Simulation summary

At the HSE06+BSE level, LiNbO3-type MgTiO3 (space group R3c) shows a lowest direct exciton binding energy of 0.889 eV, a lowest dipole-allowed exciton energy of 4.546 eV and an index of refraction n at a wavelength of 589 nm accounting for electron-hole attraction of 2.273. As measured, MgTiO3 (geikielite (hexagonal), R-3) has a refractive index of 2.19 (mean index).
At the HSE06+BSE level, COSe (space group R3m) shows a lowest direct exciton binding energy of 3.783 eV and a lowest dipole-allowed exciton energy of 3.998 eV.